Computed values

Calculations on ordered In0.5Ga0.5S (I4/mcm, no. 140) with DFT-r2SCAN yield an electron mass (in the ab plane) of 0.57 m_e and an electron mass (along c) of 0.12 m_e.
Calculations on K2Ag4Se3 (potassium silver selenide) (C2/m, no. 12) with DFT-r2SCAN yield an electron mass (along b) of 0.16 m_e, an electron mass (at 9° from [10−1]) of 0.27 m_e and an electron mass (at 15° from [101]) of 0.35 m_e.
Calculations on Cu6TaVS8 (copper tantalum vanadium sulfide) (P-4m2, no. 115) with DFT-r2SCAN yield an electron mass (in the ab plane) of 2.1 m_e and an electron mass (along c) of 2.0 m_e.
With r2SCAN+U, we obtain for CoFeCrO4 (cobalt iron chromium oxide) (P41, no. 76) an electron mass (in the ab plane) of 13 m_e and an electron mass (along c) of 17 m_e.